{"formula": "LiNiAmF₆", "sg": "P3̄1c, trigonal", "xc": "HSE06 hybrid DFT", "computed band gap [eV]": 3.64}
{"formula": "Ti₃RhGe₂", "sg": "Immm, orthorhombic", "xc": "r2SCAN meta-GGA", "states at the Fermi level per eV per atom of its element (Ti 3d)": 1.17, "states at the Fermi level per eV per atom of its element (Rh 4d)": 0.54, "states at the Fermi level per eV per atom of its element (Ge 4s)": 0.015, "states at the Fermi level per eV per atom of its element (Ge 4p)": 0.17}